crystal, space group, theory, mean atomic volume [Å³ per atom]
rhombohedral NaScTe2, No. 160, GGA-PBEsol, 31